Simulation summary

wurtzite AlN by PET-OMAD-S (machine-learned potential) -> average linear thermal expansion coefficient at 300 K 3.436 ppm/°C, overall Grueneisen parameter (T = 300 K) 0.819, CP(T = 300 K) 30.76 J/(mol K), entropy (298.15 K) 21.12 J/(mol K) [experiment: linear thermal expansion coefficient = 4 10⁻⁶/K (wurtzite), heat capacity = 30.1 J/(mol K) (wurtzite, 298 K), standard entropy = 20.17 J/(mol K) (298.15 K)]
tetragonal Pt3CoFe4 [No. 123], cell parameters taken from Fe4CoNi3 by PBEsol+DMFT -> Sommerfeld coefficient γ 73.152 mJ/(mol K²)
Ti6Ni5Cu [P-1] by r²SCAN -> energy above hull (E_hull) 35 meV/atom, cohesive energy 4.93 eV per atom, total DOS at the Fermi energy 0.78 per eV per atom, Sommerfeld constant without mass enhancement 22.0 mJ/(mol K²), mass per unit volume 6.58 g/cm³
rhombohedral Pd2V3Ti3 [No. 155] by r²SCAN -> energy above hull (E_hull) 51 meV/atom, cohesive energy 4.80 eV per atom, total DOS at the Fermi energy 0.92 per eV per atom, Sommerfeld constant without mass enhancement 17.44 mJ/(mol K²), mass per unit volume 7.02 g/cm³
tetragonal MnCuRb2Br6 [No. 139] by r2SCAN+U+rVV10 -> energy above hull (E_hull) 19 meV/atom, total DOS at the Fermi energy 0.05 per eV per atom, Sommerfeld constant without mass enhancement 1.1 mJ/(mol K²), mass per unit volume 4.45 g/cm³
tetragonal SnCo8 (100) surface [No. 139], film thickness 11.3 Å by PBEsol+DMFT -> Sommerfeld coefficient γ 191.79 mJ/(mol K²)
Ag9In4 with Au substituted for 7 of the 36 Ag atoms and Ga for 3 of the 16 In atoms by r²SCAN -> relative formation volume ΔVf/V_elements -5.92 %, formation energy relative to the pure elements -0.0901 eV/atom, decomposition energy (compound minus competing phases) 0.035 eV/atom
trigonal BaGe4O9 [No. 150] by r²SCAN -> constant-volume heat capacity (Cv, 50 K) 43 J/(mol K), constant-volume heat capacity (Cv, 100 K) 106 J/(mol K), constant-volume heat capacity (Cv, 200 K) 196 J/(mol K), constant-volume heat capacity (Cv, 298 K) 249 J/(mol K), constant-volume heat capacity (Cv, 600 K) 315 J/(mol K), constant-volume heat capacity (Cv, 1000 K) 336 J/(mol K)
monoclinic V3PbTl2F12 [No. 12] by r2SCAN+U -> energy above hull (E_hull) 7 meV/atom, total DOS at the Fermi energy 0.19 per eV per atom, Sommerfeld constant without mass enhancement 8.1 mJ/(mol K²), mass per unit volume 5.83 g/cm³, formation energy per atom including spin-orbit coupling -2.768 eV per atom
tetragonal ordered Hf0.5Zr0.5Al [No. 123] by r²SCAN -> energy above hull (E_hull) 82 meV/atom, cohesive energy 5.24 eV per atom, total DOS at the Fermi energy 0.65 per eV per atom, Sommerfeld constant without mass enhancement 3.06 mJ/(mol K²), mass per unit volume 7.11 g/cm³, formation energy per atom including spin-orbit coupling -0.435 eV per atom
hexagonal IrBaO3 [No. 194] by r²SCAN -> energy above hull (E_hull) 11 meV/atom, cohesive energy 5.35 eV per atom, total DOS at the Fermi energy 0.47 per eV per atom, Sommerfeld constant without mass enhancement 5.60 mJ/(mol K²), mass per unit volume 8.58 g/cm³, formation energy per atom including spin-orbit coupling -1.834 eV per atom [experiment: IrBaO3 (3C): Sommerfeld coefficient = 6.85 mJ/(mol K²) (low-temperature specific heat); IrBaO3 (9R, C2/m): density = 8.84 g/cm³ (crystallographic density)]
orthorhombic Ru5V7 [No. 65] by r²SCAN -> energy above hull (E_hull) 5 meV/atom, cohesive energy 5.70 eV per atom, total DOS at the Fermi energy 0.88 per eV per atom, Sommerfeld constant without mass enhancement 25.0 mJ/(mol K²), mass per unit volume 8.97 g/cm³
tetragonal Cu3Rb4Cl10 [No. 139] by r2SCAN+rVV10 -> energy above hull (E_hull) 15 meV/atom, cohesive energy 3.23 eV per atom, total DOS at the Fermi energy 0.23 per eV per atom, Sommerfeld constant without mass enhancement 9.0 mJ/(mol K²), mass per unit volume 3.61 g/cm³
tetragonal NiZrMg2 [No. 99] by r²SCAN -> energy above hull (E_hull) 109 meV/atom, cohesive energy 3.56 eV per atom, total DOS at the Fermi energy 0.66 per eV per atom, Sommerfeld constant without mass enhancement 6.20 mJ/(mol K²), mass per unit volume 4.36 g/cm³
orthorhombic Ru2AcB2 [No. 70] by r²SCAN -> energy above hull (E_hull) 0.0 meV/atom, cohesive energy 6.22 eV per atom, total DOS at the Fermi energy 0.42 per eV per atom, Sommerfeld constant without mass enhancement 4.95 mJ/(mol K²), mass per unit volume 9.52 g/cm³, formation energy per atom including spin-orbit coupling -0.528 eV per atom
tetragonal MnV8 [No. 139] by r²SCAN -> energy above hull (E_hull) 14 meV/atom, cohesive energy 4.55 eV per atom, total DOS at the Fermi energy 1.34 per eV per atom, Sommerfeld constant without mass enhancement 28.44 mJ/(mol K²), mass per unit volume 6.60 g/cm³
monoclinic NpCrRb2S4 [No. 10] by r2SCAN+rVV10 -> energy above hull (E_hull) 78 meV/atom, cohesive energy 4.33 eV per atom, total DOS at the Fermi energy 0.25 per eV per atom, Sommerfeld constant without mass enhancement 4.80 mJ/(mol K²), mass per unit volume 4.88 g/cm³, formation energy per atom including spin-orbit coupling -1.487 eV per atom
tetragonal Pd2CaSb2 [No. 129] by r²SCAN -> energy above hull (E_hull) 29 meV/atom, cohesive energy 3.83 eV per atom, total DOS at the Fermi energy 0.42 per eV per atom, Sommerfeld constant without mass enhancement 4.90 mJ/(mol K²), mass per unit volume 7.29 g/cm³, formation energy per atom including spin-orbit coupling -0.745 eV per atom
Sc2PAs [R-3m] by PET-OMAD-S (machine-learned potential) -> lowest zone-center optical phonon frequency (negative if imaginary) 196.1 cm-1, average linear thermal expansion coefficient at 300 K 9.273 ppm/°C, α⊥c(300 K) 10.25 ppm/°C, linear expansion coefficient α∥c at 300 K 7.318 ppm/°C, overall Grueneisen parameter (T = 300 K) 1.256, CP(T = 300 K) 91.68 J/(mol K)
monoclinic Sn2PtSc8 [No. 12] by r²SCAN -> energy above hull (E_hull) 108 meV/atom, cohesive energy 4.59 eV per atom, total DOS at the Fermi energy 0.66 per eV per atom, Sommerfeld constant without mass enhancement 17.3 mJ/(mol K²), mass per unit volume 5.18 g/cm³, formation energy per atom including spin-orbit coupling -0.549 eV per atom
rhombohedral Al2Ti5CN2 [No. 166] by PBEsol+DMFT -> Sommerfeld coefficient γ 12.19 mJ/(mol K²)
tetragonal CoMo4P [No. 97], cell parameters taken from Ta4CoP by PBEsol+DMFT -> Sommerfeld coefficient γ 18.636 mJ/(mol K²)
tetragonal TcCa2O4 [No. 139] by PBEsol+DMFT -> Sommerfeld coefficient γ 13.447 mJ/(mol K²)
tetragonal MoHf3C4 [No. 139] by PBEsol+DMFT -> Sommerfeld coefficient γ 6.832 mJ/(mol K²)
orthorhombic Ag2YLa3 [No. 26] by r²SCAN -> energy above hull (E_hull) 19 meV/atom, cohesive energy 3.79 eV per atom, total DOS at the Fermi energy 0.97 per eV per atom, Sommerfeld constant without mass enhancement 13.80 mJ/(mol K²), mass per unit volume 6.62 g/cm³
hexagonal AlIn2Y6 [No. 189] by r²SCAN -> energy above hull (E_hull) 8 meV/atom, cohesive energy 4.12 eV per atom, total DOS at the Fermi energy 0.65 per eV per atom, Sommerfeld constant without mass enhancement 13.86 mJ/(mol K²), mass per unit volume 5.03 g/cm³
tetragonal YLaAs2 [No. 123] by r2SCAN+rVV10 -> energy above hull (E_hull) 48 meV/atom, cohesive energy 5.46 eV per atom, total DOS at the Fermi energy 0.06 per eV per atom, Sommerfeld constant without mass enhancement 0.52 mJ/(mol K²), mass per unit volume 5.79 g/cm³
CaScAlSiO6 [C2] by r²SCAN -> constant-volume heat capacity (Cv, 50 K) 15 J/(mol K), constant-volume heat capacity (Cv, 100 K) 58 J/(mol K), constant-volume heat capacity (Cv, 200 K) 129 J/(mol K), constant-volume heat capacity (Cv, 298 K) 171 J/(mol K), constant-volume heat capacity (Cv, 600 K) 222 J/(mol K), constant-volume heat capacity (Cv, 1000 K) 238 J/(mol K)
tetragonal Al2Cu2Sr [No. 139] by r²SCAN -> energy above hull (E_hull) 69 meV/atom, cohesive energy 3.60 eV per atom, total DOS at the Fermi energy 0.49 per eV per atom, Sommerfeld constant without mass enhancement 5.80 mJ/(mol K²), mass per unit volume 4.67 g/cm³
orthorhombic NiBaO2 [No. 63] by r2SCAN+U, harmonic -> high-to-low edge ratio of the lowest vibrational band gap in r2SCAN with a Hubbard U correction (1 if no gap exists) 1, E_ZPE (r²SCAN+U) 55.9 meV/atom, vibrational contribution to the entropy at T = 298 K from r2SCAN with a Hubbard U correction 98.8 J/(mol K)
Ni3PtSi8 [Pm-3m] by PET-OMAD-S (machine-learned potential) -> average linear thermal expansion coefficient at 300 K 10.24 ppm/°C, overall Grueneisen parameter (T = 300 K) 1.766, CP(T = 300 K) 264.8 J/(mol K), entropy (298.15 K) 280.1 J/(mol K)
LaCu [Pm-3m] by r²SCAN -> energy above hull (E_hull) 52 meV/atom, cohesive energy 4.02 eV per atom, total DOS at the Fermi energy 0.68 per eV per atom, Sommerfeld constant without mass enhancement 3.22 mJ/(mol K²), mass per unit volume 6.92 g/cm³